r2SCAN+rVV10 gives α-pentatantalum trisilicide a formation energy from the elements of -0.68 eV atom⁻¹. As measured, it has a formation enthalpy of -334.7 kJ/mol (298 K).
Vashishta (force field) predicts that indium(III) phosphide (-1.5% (001) biaxial strain) has an energy relative to the unstrained structure of 3.471 meV per atom and an average of the two in-plane principal stresses (tension taken as positive) of -1.485 GPa.